Simulation summary

With r2SCAN, we obtain for Na2K8S5 [I4/m] a magnetic moment of 0.00 μB per formula unit.
Calculations on MnK2F2Cl4 [I4/mmm] with WC (remark: another spin order may be lower) yield a net moment of 3.00 μB/formula unit.
Calculations on AgPt(SO4)2 [C2/m] with r2SCAN yield a net magnetic moment of 0.00 μB/formula unit.
Calculations on Os2TiZnBa4O12 [R-3m] with r2SCAN+U yield a total magnetic moment of 0.00 μB/formula unit.